According to PET-OMat-S (machine-learned potential), cubic Li₂RhGa (F4̄3m) has a conventional cell volume (16 atoms) of 215.9 Å³.

According to r2SCAN meta-GGA, monoclinic ordered Hf₀.₂₅Zr₀.₂₅Ti₀.₅Ge₀.₅Si₁.₅ (C2) has a conventional cell volume of 374.9 Å³ and a number of atoms in the cell of 24.

At the r2SCAN meta-GGA level, cubic CaPbF₆ (Fm3̄m) shows a conventional cell volume of 641.0 Å³ and a number of atoms in the cell of 32.

According to r²SCAN+rVV10, tetragonal Tl₃In₅Se₈ (P422) has a conventional cell volume of 443.8 Å³ and a number of atoms in the cell of 16.

According to r²SCAN+D3(BJ), SbSeBr (P63mc) has a conventional cell volume of 179.1 Å³, a number of atoms in the cell of 6 and a volume per atom of 29.85 Å³.

At the DFT (PBEsol) level, cristobalite-type BPO₄ (I4̄) shows a conventional cell volume of 128.3 Å³, a number of formula units Z of 2 and a volume per atom of 10.69 Å³.

According to r2SCAN meta-GGA, rhombohedral Sc₂NS (R3̄m) has a conventional cell volume (hexagonal axes) of 171.8 Å³ and a number of formula units Z of 3.

According to r²SCAN+rVV10, orthorhombic ZnBrCl (Pmm2) has a conventional cell volume (3 atoms) of 77.94 Å³.

According to r2SCAN meta-GGA, PtRh2O4 (I41/amd) has a conventional cell volume (28 atoms) of 314.4 Å³.

According to r²SCAN+rVV10, double perovskite Ca2MnReO6 (P21/c) has a conventional cell volume (20 atoms) of 230.8 Å³.

According to PET-MAD-S 1.6 (machine-learned potential), Cu4AgSn (C2/m) (remark: doubtful: it relaxed to a cell whose proportions differ from the given one's by over 8%) has a conventional cell volume of 170.2 Å³, a number of atoms in the cell of 12 and a volume per atom of 14.18 Å³.

At the DFT (PBE) level, monoclinic MnCdV₂O₇ (C2) shows a conventional cell volume of 299.7 Å³ and a number of formula units Z of 2.

According to DFT (PBEsol), monoclinic Sr₂Nb₃O₈ (C2/m) has a conventional cell volume (26 atoms) of 366.1 Å³.

At the DFT (PBE) level, Ag2CuSn (Pm) shows a conventional cell volume (Z = 4) of 286.7 Å³.

At the DFT (PBEsol) level, tetragonal Cs₂PdH₄ (I4/mmm) shows a conventional cell volume (14 atoms) of 331.1 Å³.

At the N12 level, monoclinic ordered Cs₀.₅K₀.₅InO (Cm) shows a conventional cell volume (12 atoms) of 308.0 Å³.

According to r2SCAN meta-GGA, orthorhombic HfZrO₃Te (Pmm2) has a conventional cell volume of 109.8 Å³, a number of formula units Z of 1 and a volume per atom of 18.30 Å³.

At the r2SCAN meta-GGA level, orthorhombic Cs₃Rb₂Ca₂As₃ (Imm2) shows a conventional cell volume (Z = 2) of 763.3 Å³.

At the SG4 level, Sc4PdPt3 (R-3m) shows a conventional cell volume (hexagonal axes, 24 atoms) of 417.1 Å³.

At the r²SCAN+rVV10 level, hexagonal Fr₃SnBr₅ (P6₃/mcm) shows a conventional cell volume of 733.3 Å³, a number of atoms in the cell of 18 and a volume per atom of 40.74 Å³.

According to DFT (PBEsol), GaAlP2 (R3m) has a conventional cell volume (hexagonal axes) of 243.6 Å³ and a number of formula units Z of 3.

According to r2SCAN meta-GGA, La3Co4Si4 (Immm) has a conventional cell volume of 403.0 Å³, a number of atoms in the cell of 22 and a volume per atom of 18.32 Å³.

According to r2SCAN meta-GGA, triclinic ordered Al₀.₅Ga₀.₅P₀.₂₅As₀.₅Sb₀.₂₅ (P1) has a conventional cell volume (8 atoms) of 189.0 Å³.

According to DFT (PBE), trigonal Cu₂B₂S₃ (P31m) has a conventional cell volume of 202.9 Å³ and a number of atoms in the cell of 14.

At the HSE06 hybrid DFT level, orthorhombic BeAlO(PO₄) (Pnma) shows a conventional cell volume (32 atoms) of 302.4 Å³.

At the HSE06 hybrid DFT level, tetragonal Zn₃SnSe₄ (I4̄2m) shows a conventional cell volume (Z = 2) of 422.5 Å³.

At the r2SCAN meta-GGA level, Na3YF6 (Pc) shows a conventional cell volume (20 atoms) of 276.4 Å³.

At the r²SCANh level, ZnTiN2 (Cm) shows a conventional cell volume (8 atoms) of 84.48 Å³ and a volume per atom of 10.56 Å³.

According to DFT (PBEsol), Hf7C5Cl4 (P-3m1) has a conventional cell volume (16 atoms) of 255.8 Å³ and a volume per atom of 15.99 Å³.

At the B3LYP level, triclinic Ag₁₆Al₈B₈SeS₃₁ (P1) shows a conventional cell volume of 1258 Å³, a number of formula units Z of 1 and a volume per atom of 19.66 Å³.

At the r²SCAN+rVV10 level, monoclinic N₂SeS₂O₂ (C2/c) shows a conventional cell volume of 486.6 Å³, a number of atoms in the cell of 28 and a volume per atom of 17.38 Å³.

According to r2SCAN meta-GGA, tetragonal PbGe₂SeTe₂ (I4/mmm) has a conventional cell volume of 333.0 Å³ and a number of formula units Z of 2.